DFT results

calcium lead selenide CaPb4Se5 (I4/m), temperature: 600, bands: hse06, carriers: holes, doping: 19; perturbation theory (r2SCAN); electronic relative permittivity εel provided to AMSET: 13.2